Computed values

VASP (PBEsol) run on Σ5(310) grain boundary in tungsten with co-segregated boron and carbon finished: work of separation = 6.38 J m-2
GGA-PBE run on WC on 2.6 nm HfO2 and 0.5 nm SiO2, cap plane with 1 Y, oxygen plane with 1 C finished: work of separation = 5.96 J m-2